First-principles data

According to DFT (r2SCAN), GdCo2B6 [Immm, #71] has a total spin moment per formula unit of 0.00 μB.
At the DFT-PBEsol level, La2TiScO6 [R-3] (remark: another spin order may be lower) shows a total spin moment per formula unit of 1.00 μB.
According to DFT (r2SCAN), Y2MoO5 [C2/m, #12] has a total spin moment per formula unit of 0.00 μB.
According to DFT-PBE, CuNi3 [Pm-3m] has a total spin moment per formula unit of 1.45 μB.
According to rev-vdW-DF2, Mn2TlS2 [I4/mmm, #139] (remark: another spin order may be lower) has a total spin moment per formula unit of 1.53 μB.
According to r2SCAN+rVV10, Na2ScHf2As3S2 [I4/mmm, #139] has a total spin moment per formula unit of 0.00 μB.
At the DFT-PBE level, MnAg2Au2 [C2/m] shows a total spin moment per formula unit of 4.17 μB.
According to r2SCAN+rVV10, RbRuO3 [Pm-3m, #221] has a total spin moment per formula unit of 0.00 μB.
At the DFT (r2SCAN) level, CrMn6B2 [Immm] shows a total spin moment per formula unit of 15.82 μB.
At the r2SCAN+rVV10 level, PNF2 [Cmc21] shows a total spin moment per formula unit of 0.00 μB.
At the DFT-PBEsol level, NpAs [Fm-3m, #225] shows a total spin moment per formula unit of 3.79 μB.
At the r2SCAN+rVV10 level, Ca3Au [Pnma] shows a total spin moment per formula unit of 0.00 μB.
According to DFT (r2SCAN), Pd2SbTe [P-6m2] has a total spin moment per formula unit of 0.00 μB.
According to SCAN, TiIrAg2 [P4/mmm, #123] (remark: another spin order may be lower) has a total spin moment per formula unit of 0.74 μB.
According to DFT-PBE, RbCu4S4 [P-3m1, #164] has a total spin moment per formula unit of 0.00 μB.
According to r2SCAN0, HeCs2SiF6 [Fm-3m, #225] has a total spin moment per formula unit of 0.00 μB.
According to WC, MnAlPb [I4mm, #107] (remark: another spin order may be lower) has a total spin moment per formula unit of 2.98 μB.
At the DFT (r2SCAN) level, AlSn3I5Cl4 [P-3, #147] shows a total spin moment per formula unit of 0.00 μB.
According to DFT (r2SCAN), MnNi4 [Immm, #71] has a total spin moment per formula unit of 6.54 μB.
According to r2SCAN+rVV10, Ba6Bi13Se26 [Pm, #6] has a total spin moment per formula unit of 0.00 μB.
At the DFT (r2SCAN) level, KCuPO4 [P21] shows a total spin moment per formula unit of 0.00 μB.
At the rev-vdW-DF2 level, WOCl4 [I4] shows a total spin moment per formula unit of 0.00 μB.
According to revTPSS, DyCu4Al8 [I4/mmm] (remark: 4f moments left out) has a total spin moment per formula unit of 0.00 μB.
According to DFT-PBE, Li2MgZn [F-43m, #216] has a total spin moment per formula unit of 0.00 μB.